Calculated properties

Formula, Space group, Case, Functional, Median free path (heat carriers) [nm], Median speed (heat carriers) [km/s], Median lifetime (heat carriers) [ps]
Ca3CoRhO6 (calcium cobalt rhodium oxide), "P-1, No. 2", T = 300 K, r²SCAN+U, 7.5, 3.2, 2.1
Mg3N2, R-3c, at 600 K, r²SCAN, 14, 4.9, 2.6